Simulation summary

Compound  Symmetry  Method  Result
NbP  Cmcm  PBEsol  conventional cell volume 119.4 Å³; number of atoms in the cell 8
CsSnF5  Cm  r²SCAN  cell volume 230.4 Å³; number of atoms in the cell 14